Q: What does r²SCAN give for cubic yttrium(III) selenide (Y₂Se₃) (No. 206)?
A: The unit cell volume (Z = 16) is 2327 Å³.

Q: What does MACE-MPA-0 (machine-learned potential) give for hexagonal PdRuSi (No. 189)?
A: The unit cell volume is 126.3 Å³, the number of formula units Z is 3 and the volume per atom is 14.03 Å³.

Q: What does GGA-PBEsol give for monoclinic C₅Hf₂Ta₂V (No. 8)?
A: The unit cell volume is 219.9 Å³ and the number of atoms in the cell is 20.

Task: estimate the MACE-MPA-0 (machine-learned potential) result for monoclinic CdMg₂O₆Sn₃ (No. 8).
Answer: unit cell volume 432.1 Å³, number of formula units Z 2 and volume per atom 18.00 Å³